Calculated properties

## Nb10SnPb in C2/m, ε_[100] = -0.75%, uniaxial
DFT-PBEsol results
minimum optical phonon frequency ω_min at the Γ point (imaginary modes negative): 63.51 cm-1

## GaAlNP in P3m1, lattice parameters set to GaAlNAs values
DFT-r2SCAN results
minimum optical phonon frequency ω_min at the Γ point (imaginary modes negative): 79.71 cm-1